| Compound | Space group | Theory | CIELAB lightness | CIELAB b* |
|---|---|---|---|---|
| Cr-Ni compound CrNi₇ | P4/mmm | r2SCAN | 87 | 0.00 |